First-principles data

When MnFe₃Co in Cm, #8 is calculated with PBEsol+DMFT, the linear specific heat coefficient γ is 34.370 mJ/(mol K²).
We ran PBEsol+DMFT on the (0001) surface of TaRh3 in P63/mmc (4.4 Å film) and found that its linear specific heat coefficient γ is 16.108 mJ/(mol K²).
We ran PBEsol+DMFT on Sc₃VC₂P₂ in P3̄m1, #164 and found that its linear specific heat coefficient γ is 10.720 mJ/(mol K²).
When NbNi in Pmma, #51 is calculated with PBEsol+DMFT, the linear specific heat coefficient γ is 6.938 mJ/(mol K²).
When TaMo₂VSi₄ in Pmm2, #25 is calculated with PBEsol+DMFT, the linear specific heat coefficient γ is 12.384 mJ/(mol K²).
We ran PBEsol+DMFT on SrNi₂Al₃ in P6/mmm, #191 and found that its linear specific heat coefficient γ is 12.606 mJ/(mol K²).
When Co3Rh3Pt2 in Pmm2 is calculated with PBEsol+DMFT, the linear specific heat coefficient γ is 112.16 mJ/(mol K²).
When CoGeSi in P2₁/m, #11 is calculated with PBEsol+DMFT, the linear specific heat coefficient γ is 2.289 mJ/(mol K²).
We ran PBEsol+DMFT on SnFeH in Pmma, #51 and found that its linear specific heat coefficient γ is 20.046 mJ/(mol K²).
We ran PBEsol+DMFT on Mn2C in I4/mcm and found that its linear specific heat coefficient γ is 25.926 mJ/(mol K²).
We ran PBEsol+DMFT on RhCuTe₄ in P2/m, #10 (+0.8% [100] uniaxial strain) and found that its linear specific heat coefficient γ is 4.560 mJ/(mol K²).
We ran PBEsol+DMFT on InGa₃TiSb₅ in R3m, #160 and found that its linear specific heat coefficient γ is 36.69 mJ/(mol K²).
We ran PBEsol+DMFT on CoAg in R-3m (-0.8% biaxial strain in the (0001) plane) and found that its linear specific heat coefficient γ is 87.08 mJ/(mol K²).
When Ru₂Co₃ (001) in Immm, #71 (12.6 Å thin film) is calculated with PBEsol+DMFT, the linear specific heat coefficient γ is 62.80 mJ/(mol K²).
We ran PBEsol+DMFT on a (100) film of YNiSiN (about 7 Å thick (on the ordered crystal's own axes)) and found that its linear specific heat coefficient γ is 6.524 mJ/(mol K²).
We ran PBEsol+DMFT on Ni4InGe3 in Im-3m (on the lattice of Ni4AlGe3) and found that its linear specific heat coefficient γ is 8.264 mJ/(mol K²).
We ran PBEsol+DMFT on W8Ru6CoNi in Cmmm and found that its linear specific heat coefficient γ is 33.49 mJ/(mol K²).
We ran PBEsol+DMFT on V₃TeSe₅ in Cm, #8 and found that its linear specific heat coefficient γ is 22.014 mJ/(mol K²).
When Nb₂C in Pnnm, #58 is calculated with PBEsol+DMFT, the linear specific heat coefficient γ is 3.456 mJ/(mol K²). As measured, NbC0.5 (alloy, orthorhombic) has a Sommerfeld coefficient of 0.839 mJ/(mol K²).
We ran PBEsol+DMFT on TiAgZn in P6̄m2, #187 (lattice fixed to that of HfAgZn) and found that its linear specific heat coefficient γ is 8.865 mJ/(mol K²).
When TiReFe₄ in F4̄3m, #216 (lattice fixed to that of TiMnFe₄) is calculated with PBEsol+DMFT, the linear specific heat coefficient γ is 71.94 mJ/(mol K²).
When RuIr (001) in Pmma, #51 (9.4 Å thin film) is calculated with PBEsol+DMFT, the linear specific heat coefficient γ is 8.142 mJ/(mol K²).
When D019 Fe3Ga in P63/mmc (+3% biaxial strain in the (0001) plane, other dimensions held) is calculated with PBEsol+DMFT, the linear specific heat coefficient γ is 106.04 mJ/(mol K²).
We ran PBEsol+DMFT on HfMoW₂Si₄ in Pmmm, #47 and found that its linear specific heat coefficient γ is 11.504 mJ/(mol K²).
When ordered Zr₂.₅Ti₀.₅GaC in Amm2, #38 is calculated with PBEsol+DMFT, the linear specific heat coefficient γ is 9.575 mJ/(mol K²).
When L12 Pd₃Sn is calculated with PBEsol+DMFT, the linear specific heat coefficient γ is 1.552 mJ/(mol K²).
When CoPt₃ in P4/mmm, #123 is calculated with PBEsol+DMFT, the linear specific heat coefficient γ is 57.56 mJ/(mol K²).
When L12 NbCo₃ is calculated with PBEsol+DMFT, the linear specific heat coefficient γ is 12.360 mJ/(mol K²).
We ran PBEsol+DMFT on Ti₂VC₃ (100) in I4/mmm, #139 (6.0 Å thin film) and found that its linear specific heat coefficient γ is 9.390 mJ/(mol K²).
We ran PBEsol+DMFT on Ni₃C in P6₃22, #182 ((101̄0)-plane biaxial strain: +0.75%) and found that its linear specific heat coefficient γ is 7.468 mJ/(mol K²).
When Ta₂NbWGe₂Si₆ in I4mm, #107 is calculated with PBEsol+DMFT, the linear specific heat coefficient γ is 7.28 mJ/(mol K²).
When ZrNi₂Ge in P6₃/mmc, #194 is calculated with PBEsol+DMFT, the linear specific heat coefficient γ is 9.552 mJ/(mol K²).